First-principles data

crystal, space group, system, method, remark, result
GaH2P3O10·2H2O, P2/c, hole transport, HSE06 with spin–orbit coupling, "The holes are so heavy that they may hop rather than move in bands, which the calculation assumes", (S²σ/τ)_max at room temperature 6.7 ×10¹⁰ W/(m K² s)
MgCd2ZnS4, Pc, -, DFT (r2SCAN), -, heat of formation -1.1 eV atom⁻¹
In2Te2Se, I4_1md, -, HSE06 with spin–orbit coupling, -, "thermopower S (undoped, T = 900 K) 15 μV K⁻¹"
amorphous 70La2O3–30Ta2O5 (mol%), -, -, r²SCAN+rVV10, a learned potential made the glass; this method failed its lab check; its conductivities tend to be low, harmonic Allen-Feldman heat conductivity at room temperature 0.710 W/m·K; thermal diffusivity D at room temperature 0.323 mm²/s
yttrium(III) selenide, Fddd, hole transport, r²SCAN with spin–orbit coupling, -, (S²σ/τ)_max at room temperature 5.9 ×10¹⁰ W/(m K² s); (S²σ/τ)_max at T = 600 K 14 ×10¹⁰ W/(m K² s); (S²σ/τ)_max at T = 900 K 22 ×10¹⁰ W/(m K² s)
Ba(ClO4)2·3H2O, P6_3/m, conduction electrons, r²SCAN with spin–orbit coupling, -, thermoelectric power at room temperature and a carrier density of 1e+18 cm⁻³ -416 μV K⁻¹; thermoelectric power at room temperature and a carrier density of 1e+19 cm⁻³ -224 μV K⁻¹; thermoelectric power at room temperature and a carrier density of 1e+20 cm⁻³ -73 μV K⁻¹
potassium tetrabromogallate, R3c, -, r²SCAN+rVV10, -, stiffness coefficient c11 15.8 GPa; stiffness coefficient c12 8.3 GPa; stiffness coefficient c13 8.5 GPa; stiffness coefficient c33 19.5 GPa; stiffness coefficient c44 4.2 GPa; stiffness coefficient c14 2.8 GPa
MgIrCuSn, F-43m, -, DFT (r2SCAN), -, wavelength of the dip in R(λ) 600 nm; minimum reflectance of the dip 34 %
Sr6CaBi2F10, Cmmm, -, DFT (r2SCAN), -, lowest principal plasma energy 0.00 eV; ratio of the two largest principal plasma energies (smaller/larger) 1; solar absorptivity of a planar surface 50 %; daylight transmittance at a film thickness of 10 nm 99 %; −ε1/ε2 at 633 nm 0.00; optical reflectance for 633 nm light 61 %
ordered Ba1.5Sr0.5MgTeO6, R3m, -, DFT (r2SCAN), signs depend on the cell's orientation, ionic part of the EO coefficient r22 0.45 pm/V; ionic part of the EO coefficient r33 -0.45 pm/V; ionic part of the EO coefficient r51 0.34 pm/V; ionic part of the EO coefficient r13 0.28 pm/V
Ca3GaSb3, Cmce, -, r²SCAN+rVV10, -, Ga 4s PDOS per atom integrated over occupied states 1.2; occupied Ga 4s band center relative to the valence band maximum -7.56 eV; Ga 4p PDOS per atom integrated over occupied states 2.3; Sb 5s PDOS per atom integrated over occupied states 1.7; occupied Sb 5s band center relative to the valence band maximum -8.88 eV; Sb 5p PDOS per atom integrated over occupied states 4.4
Cd3HgSb4As4, R3m, "+4.5% biaxial strain in the (0001) plane, other dimensions held", DFT (r2SCAN), -, DOS within ~0.4 eV of EF 0.346 states/eV per atom; direction-averaged in-plane stress σip (positive for tension) 2.753 GPa
AgMg2InTe4, I-42m, V_In defect, hybrid DFT (HSE06), -, (0/2-) thermodynamic transition level above the valence band edge 1.20 eV; (0/2-) thermodynamic transition level below the conduction band edge 0.85 eV; (2-/3-) thermodynamic transition level above the valence band edge 1.54 eV; (2-/3-) thermodynamic transition level below the conduction band edge 0.51 eV
TiMoNi4Si9, Cm, -, HISS, -, DOS within ~0.4 eV of EF 0.269 states/eV per atom
Ti4SiC3, P63/mmc, "plane: (0 0 1), along: 1 0 0", DFT (r2SCAN), -, ideal strength τ_max for (001)[100] shear 14.51 GPa; shear strain at peak stress 11 %
Cs3HoY2Se6, C2/m, -, r²SCAN+rVV10, -, CBM effective mass 0.47 mₑ
CuSc5S4, C2/m, -, DFT (r2SCAN), -, volume-normalised absorption cross-section of a small spherical particle in water over 400–700 nm 35 μm²/μm³; volume-normalised absorption cross-section of a small spherical particle in water over 700–1350 nm 6.9 μm²/μm³
La10Ir23, P-3m1, -, DFT (r2SCAN), -, shear modulus 61 GPa; Young modulus 165 GPa
LiScVCl6, P-31c, -, r²SCAN+U, -, energy separation between the spin-up and spin-down valence band maxima 2.03 eV; opposite-spin conduction band edge above the CBM 0.07 eV
Co2Sb3, R-3c, -, DFT (r2SCAN), -, average Bader charge of Co -0.23 e; average Bader charge of Sb 0.15 e
LiReO2F4, P-421m, -, r²SCAN+rVV10, -, CBM effective mass 17.00 mₑ
Cs2AgNp3S8, P1, -, r²SCAN+rVV10 shifted to the HSE06 gap, -, "calculated E_onset − Eg 0.05 eV; optical absorption edge at 10 μm⁻¹ (direct transitions only) 1.22 eV; α_direct at λ = 589 nm 11 per μm; ideal solar cell efficiency η (thickness L = 0.5 μm, direct absorption) 27.3 %"
low-temperature lithium arsenate, -, temperature: 300, hybrid DFT (HSE06), -, c-axis lattice thermal conductivity at room temperature from the Boltzmann transport equation with HSE06 16.85 W/m·K
Mg2ZnO3, Immm, -, DFT (r2SCAN), -, heat of formation -2.5 eV atom⁻¹